DFT results

WC predicts that tetragonal Nb5Zn (P4/mmm) has a unit-cell volume of 103.1 Å³ and a number of formula units Z of 1.
PET-OMat-S (machine-learned potential) predicts that trigonal CrV2MoN4 (P3m1) has a unit-cell volume (8 atoms) of 70.69 Å³.
r²SCAN gives Ta2MoC3 (P63/mmc) a unit-cell volume (12 atoms) of 129.7 Å³.
BEEF-vdW predicts that monoclinic Tl2Hg3S4 (C2/c) (remark: it relaxed far from the starting structure) has a unit-cell volume of 1117 Å³ and a number of atoms in the cell of 36.
PET-MAD-S 1.6 (machine-learned potential) gives trigonal Cd3ZnS2Te2 (P3m1) a unit-cell volume of 227.4 Å³, a number of formula units Z of 1 and a volume per atom of 28.42 Å³.
PET-OMAD-S (machine-learned potential) gives Ga4P3As (Cm) a unit-cell volume (16 atoms) of 331.5 Å³.
optB86b-vdW gives rhombohedral HgBi2Po4 (R-3m) a unit-cell volume (hexagonal axes, 21 atoms) of 729.8 Å³.
r2SCAN+rVV10 predicts that Pb(OH)Cl (C2/m) has a unit-cell volume of 276.2 Å³ and a number of atoms in the cell of 16.
MACE-MPA-0 (machine-learned potential) predicts that monoclinic FeTeS (P2_1/c) has a unit-cell volume (Z = 4) of 198.0 Å³ and a volume per atom of 16.50 Å³.
r²SCAN predicts that rhombohedral PbMgF6 (R-3) has a unit-cell volume (hexagonal axes, Z = 3) of 329.3 Å³ and a volume per atom of 13.72 Å³.
PBE+U gives tetragonal Zr2TiSiO8 (I-4m2) a unit-cell volume (Z = 2) of 287.6 Å³.
r2SCAN+rVV10 predicts that C15H13AgN8O3 (P-1) has a unit-cell volume of 823.2 Å³ and a number of formula units Z of 2.
r2SCAN+rVV10 predicts that trigonal K2LiAs3Te3O18 (P321) has a unit-cell volume (Z = 2) of 727.4 Å³.
GGA-PBEsol gives PbGeSi3 (R3m) a unit-cell volume (hexagonal axes, Z = 6) of 718.2 Å³.
DFT-LDA predicts that orthorhombic MgZnCu (Imma) has a unit-cell volume (Z = 4) of 170.0 Å³ and a volume per atom of 14.16 Å³.
PBE+U predicts that Na2VGe3O9 (P63/m) has a unit-cell volume of 410.4 Å³ and a number of formula units Z of 2.
r²SCAN gives tetragonal Cr2MnGe (P4/nmm) a unit-cell volume (16 atoms) of 248.2 Å³.
GGA-PBEsol gives tetragonal LiNiO2 (P4/mmm) a unit-cell volume (Z = 1) of 30.79 Å³.
MACE-MPA-0 (machine-learned potential) predicts that Ba2SnAsBi (Cmc21) has a unit-cell volume of 761.2 Å³ and a number of atoms in the cell of 20.
rSCAN predicts that InScO3 (C2/m) has a unit-cell volume (20 atoms) of 253.0 Å³.
r2SCAN+rVV10 predicts that monoclinic FrAgCl4 (C2/c) has a unit-cell volume of 728.6 Å³ and a number of atoms in the cell of 24.
PBE+D3(BJ) gives ZrS2 (P-3m1) a unit-cell volume of 65.44 Å³ and a number of formula units Z of 1.
r²SCAN gives tetragonal Mg2Ru2P (P4/mbm) a unit-cell volume of 156.4 Å³, a number of formula units Z of 2 and a volume per atom of 15.64 Å³.
DFT-LDA predicts that rhombohedral ordered Hg0.5Zn0.5Te (R3m) has a unit-cell volume (hexagonal axes, 12 atoms) of 363.3 Å³ and a volume per atom of 30.28 Å³.
GGA-PBE predicts that AlIn3PAs3 (Pm) has a unit-cell volume of 215.8 Å³ and a number of formula units Z of 1.
r²SCAN gives wurtzite InAs a unit-cell volume (4 atoms) of 114.0 Å³ and a volume per atom of 28.50 Å³.
HSE gives RbAsS2 (Cc) a unit-cell volume (Z = 4) of 536.7 Å³.
r²SCAN gives cubic Mn7Ir (Fm-3m) a unit-cell volume of 445.8 Å³ and a number of formula units Z of 4.
r²SCAN gives monoclinic Ga2MoO6 (P2/c) a unit-cell volume (72 atoms) of 807.1 Å³.
GGA-PBEsol gives cubic Mg2PtAg (Fm-3m) a unit-cell volume (Z = 4) of 262.1 Å³.
r²SCAN predicts that rhombohedral Li4NiPdCu2H12 (R-3m) has a unit-cell volume (hexagonal axes, 60 atoms) of 451.2 Å³.
GGA-PBE predicts that tetragonal GeO2 has a unit-cell volume of 58.55 Å³, a number of atoms in the cell of 6 and a volume per atom of 9.759 Å³.